{"compound": "Ca2Ni4PtGe3", "space_group": "P-4m2, No. 115", "method": "r2SCAN meta-GGA", "colour parameter L*": 79, "color coordinate a*": 3, "CIE b*": 4, "C*_ab": 5}